Within r²SCAN+rVV10, K3Ce3ThSe8 (R-3m) is found to have a volume of 33.1 Å³/atom. the Zr3TaC4 (100) surface (#221) was studied in the study of adsorption in HSE06+D4 (starting from r²SCAN's structures), where its adsorption energy of H by HSE06+D4 equals -0.52 eV. Within r²SCAN+U, MnTa3(PO4)6 (P1) is found to have an electrons per atom (filled shells, O 2p) of 5.0 and a band centre from the valence band top (filled shells, O 2p) of -4.07 eV. CaGaSb (#62) was studied in r²SCAN+rVV10, where its elastic constant (C11) equals 82.9 GPa, its elastic constant (C12) equals 21.0 GPa, its elastic constant (C13) equals 32.5 GPa, its elastic constant (C22) equals 81.6 GPa, its elastic constant (C23) equals 26.6 GPa and its elastic constant (C33) equals 73.1 GPa. Sr2MgGa3 (#8) was studied in GAM, where its density of states within about 0.2 eV of the Fermi level equals 0.489 states/eV per atom. Hg3ZnSeTe3 (#25) (+0.8% biaxial strain in the (001) plane) was studied in PBEsol, where its lowest optical phonon at the zone centre (negative if imaginary) equals 20.62 cm⁻¹. Within HSE06, Ti vacancy in Bi6Ti3TeO18 (P1) (site 1a at 0.36 0.04 0.78) is found to have a transition level above valence band (+1/0) of 0.79 eV, a transition level below conduction band (+1/0) of 2.96 eV, a transition level above valence band (0/-1) of 1.50 eV, a transition level below conduction band (0/-1) of 2.24 eV, a transition level above valence band (-1/-2) of 1.55 eV and a transition level below conduction band (-1/-2) of 2.19 eV. bilayer graphene was studied in r²SCAN+rVV10 (remark: this method failed a lab check: work of separation), where its work of separation equals 0.316 J/m². Within RPA+ on HSE06's orbitals, O migration by the vacancy mechanism in LiTaO3 (rhombohedral, charge +2) (remark: not checked against measurements) is found to have a migration barrier (one hop, over the shortest distance, 2.72 Å) of 0.98 eV. the MgAg8In2 (100) surface (#12) (13.9 Å film) was studied in PET-OMat-S (machine-learned potential), where its surface energy equals 0.67 J/m2. zircon-type HfSiO4(101) with a tetragonal InGaSb2(100) [zincblende (110)] overlayer was studied in r²SCAN+rVV10, where its work of separation equals 0.555 J/m², its shortest distance across equals 2.34 Å and its interface dipole equals 0.816 eV. MgInBr3 (Pnma) was studied in r²SCAN+rVV10 shifted to the HSE06 gap, where its refractive index at 589 nm (along a) equals 2.27, its refractive index at 589 nm (along b) equals 2.30 and its refractive index at 589 nm (along c) equals 2.20. TiSi3C4 (R3m) (at 8 GPa) was studied in PET-MAD-S 1.6 (machine-learned potential), where its volume equals 10.6 Å³/atom. monolayer Bi2Se3 on Sb(0001) was studied in r²SCAN+rVV10, where its unrelaxed work of separation equals 0.263 J/m², its spacing equals 3.25 Å, its work function of the contact equals 4.23 eV and its change of vacuum level on adding the sheet equals 0.445 eV. Within r²SCAN, BaLaIn (P4/nmm) is found to have a states at the Fermi level per eV per atom of its element (Ba 5d) of 0.57, a states at the Fermi level per eV per atom of its element (La 5d) of 0.73, a states at the Fermi level per eV per atom of its element (La 4f) of 0.11, a states at the Fermi level per eV per atom of its element (In 5s) of 0.024 and a states at the Fermi level per eV per atom of its element (In 5p) of 0.66. Ta2Nb3C4 (#12) was studied in r²SCAN, where its absorption of a small sphere in water (400 to 700 nm) equals 13 μm²/μm³ and its absorption of a small sphere in water (700 to 1350 nm) equals 4.6 μm²/μm³. La4AgO7 (C2/m) was studied in r²SCAN, where its shear modulus equals 51.3 GPa, its Young's modulus equals 135 GPa, its Poisson ratio equals 0.31, its density equals 6.80 g/cm³, its hydrostatic bulk modulus equals 110 GPa and its universal anisotropy index equals 1.5. cubic CdSe(100) grown on zinc-blende ZnTe(100), coincidence cell 2 was studied in r²SCAN+rVV10 with HSE06 band edges, where its valence offset (film less substrate) equals -0.82 eV. Experimentally, the interface of CdSe with ZnTe (zincblende) has a valence band offset of 0.64 eV (ZnTe's edge is the higher). Within r²SCAN with HSE06 band edges, V on Cu's site in Cu2AlBSe4 (I-4) (site 2a at 0 0 0) is found to have a transition level above valence band (+2/+1) of 0.33 eV, a transition level below conduction band (+2/+1) of 2.31 eV, a transition level above valence band (+1/0) of 1.64 eV, a transition level below conduction band (+1/0) of 1.00 eV, a transition level above valence band (0/-1) of 1.79 eV and a transition level below conduction band (0/-1) of 0.84 eV. Within r²SCAN, Pt9Al2Sb (P4/mmm) is found to have a states at the Fermi level of 0.44 per eV per atom. Within SevenNet-l3i5 (machine-learned potential), Nb2MoPt (#225) (remark: without LO-TO splitting) is found to have a top optical phonon of 128 cm-1. the KCrV2O7 (210) surface (#13) (terminated by O over O and O, from the bulk band edges) was studied in r²SCAN+U, where its surface ionization energy equals 6.97 eV. Within r²SCAN+rVV10, Cu2MgSiTe4 (#121) is found to have a field gradient Vzz (Cu) of -0.41 ×10²¹ V/m², a field gradient's asymmetry (Cu) of 0.00, a quadrupole coupling size (Cu) of 2.17 MHz, a highest NQR line (Cu) of 1.08 MHz, a field gradient Vzz (Mg) of 0.65 ×10²¹ V/m² and a field gradient's asymmetry (Mg) of 0.00. Within r²SCAN, Y2SeF4 (#166) is found to have an energy above hull of 22 meV/atom, a cohesive energy of 5.96 eV/atom and a density of 5.52 g/cm³. Within HSE06, Sr2CrTaO6 (#87) (remark: not the ground state) is found to have an energy of formation of -2.98 eV/atom. Within r²SCAN+rVV10 shifted to the HSE06 gap, Fr2PdBr5 (#123) is found to have an onset of direct absorption at 10 per μm of 1.20 eV and an efficiency of an ideal solar cell 0.5 μm thick by direct absorption of 28.6 %. Within r²SCAN, NpOs2Si2 (#139) is found to have a field gradient Vzz (Si) of 1.76 ×10²¹ V/m² and a field gradient's asymmetry (Si) of 0.02. non-crystalline W54Ta38Ir8 (at.%) was studied in r²SCAN (remark: a learned potential made the glass; some cells are partly ordered), where its Kubo-Greenwood resistivity at 300 K equals 150 μΩ cm. the Cu7Si (110) surface (#225) (terminated by Cu3Si over 4 Cu and, on the other side, terminated by 4 Cu over Cu3Si) was studied in r²SCAN, where its mean surface energy equals 1.72 J/m² and its mean tensile surface stress averaged over directions equals 1.4 N/m. Within r²SCAN, Mn3Pt4Zn (Pmmm) is found to have a sizes of spin moments (with spin-orbit coupling, Mn) of 4.04 μB and a net spin moment (with spin-orbit coupling) of 4.79 μB per formula unit. Within r²SCAN, tricalcium phosphate (Ca3(PO4)2) (#166) is found to have a density of 3.48 g/cm³, an energy above competing phases of 15 meV/atom and a cohesive energy of 5.87 eV/atom. Experiment gives Ca3(PO4)2 (R-3m) a density of 3.469 g/cm³ (γ (tuite structure), synthetic, X-ray density). Experiment gives Ca3(PO4)2 (phase not stated) a cohesive energy of 7278 kJ/mol (298.15 K, enthalpy of atomisation at 298 K). Electron transport in TiP-type HfAs was studied in HSE06 + SOC, where its Seebeck coefficient at 900 K (doping 1e+18 per cm³) equals -29 μV/K, its Seebeck coefficient at 900 K (doping 1e+19 per cm³) equals -29 μV/K, its Seebeck coefficient at 900 K (doping 1e+20 per cm³) equals -31 μV/K and its Seebeck coefficient at 900 K (doping 1e+21 per cm³) equals -43 μV/K.